When orthorhombic CaCl2 in Pnnm, No. 58 is calculated with SCAN, the E_form is -2.75 eV atom⁻¹. In experiments on CaCl2 (Pnnm), the formation enthalpy is -795.8 kJ/mol (hydrophilite, 298.15 K).
We ran r²SCAN+rVV10 on fcc Cu(111)/monoclinic Ba2Bi2O5(10-1) and found that its minimum distance across the interface d_min is 2.01 Å and its interface dipole Δ is 2.27 eV.
When Ir2Sr4Zn3 in C2/m, No. 12 is calculated with DFT-r2SCAN, the spectral reflectance R(λ) at 450 nm is 40 %, the spectral reflectance R(λ) at 550 nm is 45 %, the spectral reflectance R(λ) at 633 nm is 49 % and the spectral reflectance R(λ) at 650 nm is 49 %.
We ran r²SCAN+U on Co3NbO8 in P1, No. 1 and found that its me* (4° from [100]) is 3.9 m_0 and its electron effective mass at 3° from the normal to the ac plane is 10 m_0.
When BeFe14Pd44Si in Pm, No. 6 is calculated with DFT-r2SCAN, the crystal density is 10.65 g cm⁻³, the decomposition energy ΔEd (compound minus competing phases) is 29 meV/atom, the cohesion energy is 4.41 eV atom⁻¹ and the DOS at the Fermi level is 0.43 per eV per atom.
We ran DFT-PBEsol on Cu2GeSeTe3Zn in Cm, No. 8 (P1 chemical order, 50% hetero-pairs) and found that its mean atomic volume is 25.3 Å^3/atom.
We ran DFT-r2SCAN on YScSi4CN6 in P63mc and found that its C 2p electron count per atom (filled states) is 3.9, its barycentre of the filled part of the C 2p band referenced to the valence band edge Ev is -3.34 eV, its N 2p electron count per atom (filled states) is 4.4 and its barycentre of the filled part of the N 2p band referenced to the valence band edge Ev is -3.02 eV.
We ran DFT-r2SCAN on Al3Cu4Ni2Pt in P3m1, No. 156 (at 8 GPa) and found that its mean atomic volume is 13.1 Å^3/atom.
When IrMn3 in P6_3/mmc, No. 194 is calculated with DFT-r2SCAN, the real part ε1 of the complex permittivity for 633 nm light is 3.1 and the Im(ε) at 633 nm is 24.
We ran DFT-HSE06 on SrSc2O4 in Fd-3m and found that its theoretical energy gap is 5.31 eV.
When CaInRh2 in P4/mmm, No. 123 is calculated with DFT-r2SCAN, the Rh 4d electron count per atom (filled states) is 8.7, the Rh 4d-band center vs. EF (occupied states) is -1.78 eV, the In 5s electron count per atom (filled states) is 1.1, the In 5s-band center vs. EF (occupied states) is -6.07 eV, the In 5p electron count per atom (filled states) is 2.2 and the In 5p-band center vs. EF (occupied states) is -2.76 eV.
When delta′-LiAl3 in Pm-3m is calculated with RPBE, the orientation-averaged shear modulus G is 41.7 GPa, the orientation-averaged Young's modulus is 102 GPa, the aggregate Poisson's ratio is 0.225, the C11 is 126 GPa, the C12 is 29.6 GPa and the C13 is 29.6 GPa.
We ran DFT-r2SCAN on the (110) face of F6Li2Sn in P4_2/mnm, No. 136 (outermost layer F (out of 3 F), subsurface 2 F (out of 3 F) and Li4Sn2F6, from the bulk band edges) and found that its surface electron affinity (EA) is 4.56 eV.
When Y6MnGe2S14 in P3 is calculated with DFT-r2SCAN, the CBM effective mass is 3.20 m_0.
We ran DFT-r2SCAN on YCoGe in Pnma and found that its rigidity modulus is 66.1 GPa, its tensile modulus is 161 GPa, its Poisson's ratio is 0.21, its crystal density is 6.83 g cm⁻³, its bulk modulus of elasticity is 92.8 GPa and its universal elastic anisotropy (AU) is 0.44.
When the (010) face of Ti4V3 in P2_1/m, No. 11 is calculated with DFT-r2SCAN, the E_surf is 2.06 J/m^2.
We ran SCAN on Al2CdCo3 in P4/mmm, No. 123 and found that its mean atomic volume is 12.2 Å^3/atom.
We ran r²SCAN+rVV10 on Cd2Sn2As3N in C2 and found that its W_adh with MgO(001) (DFT, r²SCAN+rVV10) is 0.24 J/m^2, its interfacial energy with MgO(001) (r2SCAN+rVV10) is 1.78 J/m^2 and its wetting ratio with the (001) surface of MgO calculated using r2SCAN with rVV10 nonlocal correlation is 0.16.
When Ir2Al9 in P21/c is calculated with DFT-r2SCAN, the incompressibility is 124 GPa.
When B2 LaMg is calculated with PBE0, the E_form is -0.18 eV atom⁻¹. In the lab, it shows a formation enthalpy of -24.3 kJ/mol (298 K).
We ran DFT-HSE06 on SiTe2 in Ibam, No. 72 and found that its theoretical energy gap is 1.12 eV.
When the (10-10) face of β-N4Si3 (outermost layer Si, subsurface N, from the bulk band edges) is calculated with DFT-HSE06, the surface electron affinity (EA) is 1.16 eV. As measured, N4Si3 (amorphous) has a surface electron affinity of 2 eV.
We ran r²SCAN+rVV10 on AtCs2HO in P2_1/m, No. 11 and found that its energy above the convex hull is 23 meV/atom, its crystal density is 4.71 g cm⁻³ and its spin-orbit-corrected formation energy per atom is -1.460 eV atom⁻¹.
When S3Y2 in P-3m1, No. 164 is calculated with DFT (LDA), the theoretical energy gap is 1.49 eV. Experiment gives S3Y2 (monoclinic, P21/m) a band gap of 2.58 eV.